Computed values

| Compound | Space group | Theory | Result |
|---|---|---|---|
| La2YNi2B2N3 | I4/mmm | DFT (r2SCAN) | E above hull 47 meV/atom; cohesive energy 5.99 eV atom⁻¹; total DOS at the Fermi energy 0.48 per eV per atom; γ$_{bare}$ 11.2 mJ/(mol K²); volumetric mass density 6.80 g cm⁻³ |
| Sr7Mg | Fm-3m | DFT (r2SCAN) | E above hull 64 meV/atom; cohesive energy 1.74 eV atom⁻¹; total DOS at the Fermi energy 1.21 per eV per atom; γ$_{bare}$ 22.80 mJ/(mol K²); volumetric mass density 2.55 g cm⁻³ |
| ScMg$_2$Ag$_3$ | P4/mmm, no. 123 | DFT (r2SCAN) | E above hull 19 meV/atom; cohesive energy 2.90 eV atom⁻¹; total DOS at the Fermi energy 0.47 per eV per atom; γ$_{bare}$ 6.66 mJ/(mol K²); volumetric mass density 6.17 g cm⁻³ |
| HfMnAl$_2$ | Cmcm, no. 63 | DFT (r2SCAN) | E above hull 89 meV/atom; cohesive energy 4.55 eV atom⁻¹; total DOS at the Fermi energy 0.26 per eV per atom; γ$_{bare}$ 2.44 mJ/(mol K²); volumetric mass density 7.22 g cm⁻³; formation enthalpy with spin-orbit coupling -0.359 eV atom⁻¹ |
| Cu14ZnGa | Amm2 | DFT (r2SCAN) | E above hull 20 meV/atom; cohesive energy 3.70 eV atom⁻¹; total DOS at the Fermi energy 0.31 per eV per atom; γ$_{bare}$ 11.7 mJ/(mol K²); volumetric mass density 9.05 g cm⁻³ |
| Ni$_3$Al$_2$ | P6$_3$/mmc, no. 194 | DFT (r2SCAN) | E above hull 91 meV/atom; cohesive energy 4.72 eV atom⁻¹; total DOS at the Fermi energy 0.23 per eV per atom; γ$_{bare}$ 2.70 mJ/(mol K²); volumetric mass density 6.07 g cm⁻³ |
| NiPtCuSn | F-43m | DFT (r2SCAN) | E above hull 114 meV/atom; cohesive energy 4.56 eV atom⁻¹; total DOS at the Fermi energy 0.47 per eV per atom; γ$_{bare}$ 4.40 mJ/(mol K²); volumetric mass density 12.52 g cm⁻³; formation enthalpy with spin-orbit coupling -0.173 eV atom⁻¹ |
| Y$_2$Hf$_3$Si$_4$ | P2$_1$/c, no. 14 | DFT (r2SCAN) | E above hull 0.0 meV/atom; cohesive energy 6.00 eV atom⁻¹; total DOS at the Fermi energy 0.61 per eV per atom; γ$_{bare}$ 12.96 mJ/(mol K²); volumetric mass density 7.78 g cm⁻³; formation enthalpy with spin-orbit coupling -0.885 eV atom⁻¹ |
| Sc$_5$MgAg$_4$ | P4/mmm, no. 123 | DFT (r2SCAN) | E above hull 6 meV/atom; cohesive energy 3.55 eV atom⁻¹; total DOS at the Fermi energy 0.80 per eV per atom; γ$_{bare}$ 18.9 mJ/(mol K²); volumetric mass density 5.49 g cm⁻³ |
| YRu$_4$Sn$_6$ | I$\bar{4}$2m, no. 121 | DFT (r2SCAN) | E above hull 0.0 meV/atom; cohesive energy 4.77 eV atom⁻¹; total DOS at the Fermi energy 0.63 per eV per atom; γ$_{bare}$ 16.3 mJ/(mol K²); volumetric mass density 8.66 g cm⁻³; formation enthalpy with spin-orbit coupling -0.327 eV atom⁻¹ |
| La$_4$SbSe$_3$ | Cmmm, no. 65 | r²SCAN+rVV10 | E above hull 9 meV/atom; cohesive energy 5.56 eV atom⁻¹; total DOS at the Fermi energy 0.49 per eV per atom; γ$_{bare}$ 9.12 mJ/(mol K²); volumetric mass density 6.37 g cm⁻³; formation enthalpy with spin-orbit coupling -2.081 eV atom⁻¹ |
| Ni5SiP | P4/mmm | DFT (r2SCAN) | E above hull 0.0 meV/atom; cohesive energy 4.97 eV atom⁻¹; total DOS at the Fermi energy 0.60 per eV per atom; γ$_{bare}$ 9.94 mJ/(mol K²); volumetric mass density 7.66 g cm⁻³ |